Simulation summary

Compound & Symmetry & System & Method & Remark & Result \\
\hline
rock salt-type NbC (110)–Li (110) interface & - & - & r²SCAN+rVV10 & - & interface separation energy 2.71 J m-2; adhesion work (no more than twice the surface energy of the metal) 1.10 J m-2; wetting angle 0 °; interface distance d$_{int}$ 1.70 Å \\
AlIn$_{5}$La$_{6}$ & Immm & - & r2SCAN meta-GGA & - & interband ε$_{2}$ at 0.5 eV 12; interband ε$_{2}$ at 0.75 eV 32; interband ε$_{2}$ at 1 eV 54; interband ε$_{2}$ at 1.25 eV 47; interband ε$_{2}$ at 1.5 eV 36; interband ε$_{2}$ at 2 eV 21 \\
Li2NH & Pnma & - & r2SCAN meta-GGA & - & average Bader volume per Li atom 3.2 Å^3; average Bader volume per N atom 21.0 Å^3; average Bader volume per H atom 4.5 Å^3 \\
Rh$_{4}$NiSc$_{5}$ & P4/mmm & - & r2SCAN meta-GGA & - & unscreened plasma energy of the conduction electrons 4.35 eV; smallest principal value of unscreened ħω_p 3.91 eV; lowest plasmon energy 11.20 eV; plasmonic figure of merit −ε′/ε″ at 633 nm 0.55; solar absorptance α$_{s}$ (opaque) 41 %; daylight transmittance of a 10 nm film 48 % \\
SnPd$_{4}$MgSc$_{2}$ & R$\bar{3}$m & - & r2SCAN meta-GGA & - & ratio of absorption cross-section to particle volume for a small sphere suspended in water at wavelengths of 400 to 700 nm 24 μm²/μm³; ratio of absorption cross-section to particle volume for a small sphere suspended in water at wavelengths of 700 to 1350 nm 5.5 μm²/μm³ \\
Ru$_{3}$Cr & P6$_{3}$/mmc & - & r2SCAN meta-GGA & - & average interband ε₂ between 800 and 2500 nm 54 \\
BaWF6 & R-3m & - & r2SCAN meta-GGA & doubtful: the gap is so narrow that the bands may be inverted & direction-averaged hole mass m$_{h}$ (harmonic mean) 2.417 m₀ \\
magnesium ditantalate (MgTa$_{2}$O$_{6}$) & Pmn2$_{1}$ & - & r2SCAN meta-GGA & - & CBM effective mass 0.89 m₀ \\
KPH2S4 & I222 & - & r2SCAN meta-GGA & - & electron density-of-states effective mass 1.5 m₀; effective DOS N$_{c}$ (T = 300 K) 4.6e+19 cm⁻³; E$_{CB2}$ − E$_{CB1}$ 1.35 eV; valence-band hole effective mass 1.3 m₀; density of states effective mass of holes 1.5 m₀; effective density of states in the valence band at 300 K 4.8e+19 cm⁻³ \\
HgB$_{2}$C$_{8}$N$_{8}$ & P$\bar{3}$m1 & nanosheet, 2L & MACE-MPA-0+D3(BJ) (machine-learned potential) & - & cleaving energy 0.5 J m-2 \\
TlAgSc2Te4 & Cmcm & temperature: 300 & Boltzmann equation in PET-MAD, on a structure that the potential relaxed and DFT didn't & - & relative weight of the Wigner coherence term in κ$_{lat}$ at 300 K (BTE with an ML interatomic potential) 22.24 %; four-phonon scattering fraction for heat-carrying phonons at 300 K (BTE, MLIP) 12.0 %; MFP below which phonons contribute 50% of κ$_{lat}$ at 300 K (ML potential, BTE) 9.0 nm; κ$_{L}$ along a at 300 K (MLIP, BTE) 0.97 W/m·K; MLIP-based phonon thermal conductivity in the b direction at 300 K from Boltzmann transport theory 0.58 W/m·K; lattice thermal conductivity along the c axis at 300 K (BTE, MLIP) 0.51 W/m·K \\
K2Ag2Au & Immm & - & r2SCAN meta-GGA & - & ΔH$_{f}$ -0.1 eV per atom \\